Simulation summary

With r2SCAN+rVV10, we obtain for InGa4Te7 (Pmn21) a sizes of spin moments (with spin-orbit coupling, In) of 0.17 μB.